First-principles data

- Al5N2P2Sb (I-4m2): DFT-r2SCAN conventional cell volume 338.0 Å³, number of formula units Z 2
- Mg2FeH6 (Fm-3m): DFT-PBEsol cell volume V 255.2 Å³, number of atoms in the cell 36
- In3Al3Sb3PAs2 (Cm): CHGNet 0.3.0 (machine-learned potential) (remark: doubtful: it relaxed to a cell whose proportions differ from the given one's by over 8%) cell volume V (Z = 2) 681.9 Å³
- Mg4Rh2PtAu (R-3m): DFT-r2SCAN unit cell volume (hexagonal axes, 24 atoms) 367.5 Å³